Calculated properties

Ti6Al2O in Fm-3m by HSE06 hybrid DFT → cell volume 534.0 Å³, number of atoms in the cell 36
K2IrBr2F4 in C2/m by r2SCAN meta-GGA → unit-cell volume 401.4 Å³, number of formula units Z 2
Ag2Hg in P6/mmm by DFT (PBEsol) → unit cell volume 54.76 Å³, number of formula units Z 1
B2 AuZn by rVV10 → cell volume 33.07 Å³, number of atoms in the cell 2
ordered In0.75Al0.25P0.5Sb0.5 in P3m1 by r2SCAN meta-GGA → unit cell volume 230.4 Å³, number of atoms in the cell 8
skutterudite Sn3Ir2S3 in R-3 by r2SCAN meta-GGA → unit-cell volume (hexagonal axes) 2014 Å³, number of atoms in the cell 96, volume per atom 20.98 Å³
CsLuO2 in P63/mmc by MACE-MPA-0 (machine-learned potential) → unit-cell volume (8 atoms) 143.4 Å³, volume per atom 17.92 Å³
CdCu in P4/mmm by HISS+SOC → unit cell volume (2 atoms) 32.14 Å³
Cs2MgZnSTe2 in Cm by DFT-LDA → cell volume V 463.3 Å³, number of formula units Z 2, volume per atom 33.09 Å³
Sc4SbTe4 in C2/m by r²SCAN+rVV10 → unit-cell volume 495.4 Å³, number of atoms in the cell 18, volume per atom 27.52 Å³
La3Au2 in P4/mbm by DFT (PBEsol) → volume of the conventional unit cell (10 atoms) 278.5 Å³, volume per atom 27.85 Å³
Mg30CdZnO32 in P4/mmm by r2SCAN meta-GGA → unit cell volume (64 atoms) 604.8 Å³
MgAlCrO4 in Imma by r²SCAN+U → conventional cell volume (28 atoms) 277.5 Å³
Tb2Fe2In in C2/c by DFT (PBE) → unit cell volume 415.6 Å³, number of formula units Z 4, volume per atom 20.78 Å³
Bi5V2O12 in C2 by r²SCAN+U → unit cell volume 538.5 Å³, number of atoms in the cell 38
Lu8AsP3Sb4 in I4/mmm by r2SCAN meta-GGA → volume of the conventional unit cell 795.6 Å³, number of formula units Z 2